Ca2ScRh5B2 (P4/mbm) was studied in r2SCAN meta-GGA, where its absorption of a small sphere in water (400 to 700 nm) equals 20 μm²/μm³ and its absorption of a small sphere in water (700 to 1350 nm) equals 7.5 μm²/μm³.
Within r2SCAN meta-GGA, Zr₂Pd₂Ga₃ (C2/m, #12) is found to have a formation energy of -0.7 eV per atom.
Rb₄CrSe₄ (P4₂/nmc, #137) was studied in r2SCAN+rVV10, where its site moments (Cr) equals 2.04 μB and its site moments (Se) equals -0.05 μB.
the Fm3̄m CaO (100)/Pnma Sr₃SiO (001) interface was studied in r2SCAN+rVV10 with HSE06 band edges, where its valence offset (film less substrate) equals -3.93 eV and its conduction offset (film less substrate) equals 0.702 eV.
Within GGA-PBEsol, InGa₄P₂As₃ (R3m, #160) (biaxially strained by +2.4% in the (0001) plane) is found to have a lowest optical phonon at the zone centre (negative if imaginary) of 41.33 cm⁻¹.
Within r2SCAN + SOC, electrons in Bi2Te3 (Fmm2) (remark: The undoped crystal's own electrons and holes change the coefficient by 10 μV/K or more up to 10¹⁸ per cm³ at 300 K, up to 10¹⁹ at 600 K and up to 10²⁰ at 900 K, and the second set's often at heavier doping and lower temperature too. Those values hang on the gap, and on giving electrons and holes the same relaxation time. r2SCAN usually makes a gap too narrow. HSE06 gives these bands a gap of 0.17 eV) is found to have a Seebeck coefficient at 300 K (doping 1e+18 per cm³) of -214 μV/K, a Seebeck coefficient at 300 K (doping 1e+19 per cm³) of -187 μV/K and a Seebeck coefficient at 300 K (doping 1e+20 per cm³) of -52 μV/K.
Hf₃Co₄Ge₄ (Immm, #71) was studied in SevenNet-l3i5 (machine-learned potential), where its bulk modulus equals 161 GPa.
Within r2SCAN meta-GGA, Y₂MgHf (P4/mmm, #123) is found to have an interband ε2 (0.5 eV) of 74, an interband ε2 (0.75 eV) of 46, an interband ε2 (1 eV) of 42, an interband ε2 (1.25 eV) of 33, an interband ε2 (1.5 eV) of 21 and an interband ε2 (2 eV) of 19.
Within r2SCAN meta-GGA, Ti3NbPd2 (P4/mmm) is found to have a quadrupole coupling size (Pd) of 106 MHz and a highest NQR line (Pd) of 31.7 MHz.
A H interstitial defect in Sr₂RhTaO₆ (I4/m, #87) was studied in HSE06 hybrid DFT, where its transition level above valence band (+1/0) equals 2.43 eV and its transition level below conduction band (+1/0) equals 0.59 eV.
AlTe (C2/m, #12) (temperature: 600 K) was studied in r2SCAN+rVV10, where its median speed (heat carriers along the worst direction) equals 0.70 km/s and its median lifetime (heat carriers along the worst direction) equals 19 ps.
Within r2SCAN + SOC, KNdTe2 (R-3m) is found to have a undoped conductivity over relaxation time (600 K) of 3.6e-05 ×10¹⁸ per Ω m s and a undoped conductivity over relaxation time (900 K) of 0.0037 ×10¹⁸ per Ω m s.
Within r2SCAN+rVV10, BiFeO (P2/c, #13) is found to have a formation energy of -0.7 eV per atom.
Electrons in Ba3GeO5 (I4/mcm) was studied in r2SCAN + SOC, where its Seebeck coefficient at 300 K (doping 1e+18 per cm³) equals -393 μV/K, its Seebeck coefficient at 300 K (doping 1e+19 per cm³) equals -205 μV/K, its Seebeck coefficient at 300 K (doping 1e+20 per cm³) equals -89 μV/K and its Seebeck coefficient at 300 K (doping 1e+21 per cm³) equals -85 μV/K.
Within r2SCAN meta-GGA, CuZnSb₂ (Amm2, #38) is found to have a states at the Fermi level per eV per atom of its element (Cu 3d) of 0.11, a states at the Fermi level per eV per atom of its element (Zn 3d) of 0.012, a states at the Fermi level per eV per atom of its element (Sb 5s) of 0.031 and a states at the Fermi level per eV per atom of its element (Sb 5p) of 0.44.
Within r2SCAN meta-GGA, La3Rh4Ga2 (C2/m) is found to have a colour CIELAB (L*) of 78, a colour CIELAB (a*) of 0.00, a colour CIELAB (b*) of 1 and a colour CIELAB (C*) of 1.
Within r2SCAN meta-GGA, Cu₂F₅ (C2/c, #15) (temperature: 300 K) is found to have a frequency below which heat is carried in 100 nm grains (50%) of 78 cm-1 and a frequency below which heat is carried in 100 nm grains (90%) of 226 cm-1.
Within r2SCAN meta-GGA, CaLa₅Zn₄ (P4/mmm, #123) (remark: metallic, and in good metals electrons carry most of the heat) is found to have a bulk over shear modulus of 1.79, a longitudinal sound speed of 3.33 km/s, a transverse sound speed of 1.88 km/s, a mean sound speed of 2.09 km/s, a Debye temperature of 202 K and a minimum lattice thermal conductivity of 0.41 W/(m K).
Y4Rh2Zn5 (P2/m) was studied in r2SCAN meta-GGA, where its interband ε2 (0.5 eV) equals 101, its interband ε2 (0.75 eV) equals 52, its interband ε2 (1 eV) equals 31, its interband ε2 (1.25 eV) equals 25, its interband ε2 (1.5 eV) equals 22 and its interband ε2 (2 eV) equals 15.
Within r2SCAN+U, Ba₂Cu₂CoAmO₇ (Pmm2, #25) is found to have a plasma frequency of 1.13 eV, a rms Fermi velocity of 2.44 ×10⁵ m/s, a resistivity times mean free path of 119 ×10⁻¹⁶ Ω m², a lowest plasma frequency of 0.07 eV, a highest plasma frequency of 1.96 eV and a resistivity times mean free path along best axis of 40.1 ×10⁻¹⁶ Ω m².
CaO₂ (I4/mcm, #140) was studied in r2SCAN+rVV10, where its volume equals 11 Å³ per atom.
alpha-As₂Se₃ was studied in r2SCAN+rVV10 (remark: without LO-TO splitting), where its highest zone-center phonon equals 282 cm⁻¹.
Ga₂AsBi (R3m, #160) was studied in GGA-PBEsol (remark: metallic, and in good metals electrons carry most of the heat; the lattice part leaves out scattering by electrons, so may be too high), where its lowest optical phonon at the zone centre (negative if imaginary) equals 38.22 cm⁻¹ and its lattice thermal conductivity across the c axis at 300 K equals 9.141 W/(m K).
ScZrTiAl (P4/nmm, #129) was studied in r2SCAN meta-GGA, where its plasma frequency equals 2.23 eV, its rms Fermi velocity equals 2.31 ×10⁵ m/s, its resistivity times mean free path equals 25.0 ×10⁻¹⁶ Ω m², its lowest plasma frequency equals 2.13 eV, its highest plasma frequency equals 2.42 eV and its resistivity times mean free path along best axis equals 20.4 ×10⁻¹⁶ Ω m².